Computed values

Hf$_4$CuSi$_4$ [C2/m] | r2SCAN | D(E$_F$) with spin-orbit interaction: 0.34 per eV per atom | cohesive energy including spin-orbit coupling: 5.97 eV/atom
AgAl$_5$Po$_8$ [C2] | r2SCAN+rVV10 | D(E$_F$) with spin-orbit interaction: 0.005 per eV per atom